Calculated properties

a-B₀.₉Al₀.₁O₁.₂₉N₀.₁₄ on GaN; r2SCAN with hybrid band edges (remark: a learned potential made the glass); valence band offset (barrier for holes) 1.10 eV
film of PtZn on a-SiO₂; r2SCAN with HSE06 band edges (remark: a learned potential made the glass; doubtful); Schottky barrier to the valence band 5.25 eV
film of largely disordered Ba on a-ZrO₂, with 4.5 O/nm² at the interface; r2SCAN with HSE06 band edges (remark: a learned potential made the glass; doubtful); Schottky barrier to the valence band 4.444 eV
film of Cd₃Rh on a-HfO₂; r2SCAN with HSE06 band edges (remark: a learned potential made the glass; doubtful); Schottky barrier to the valence band 4.053 eV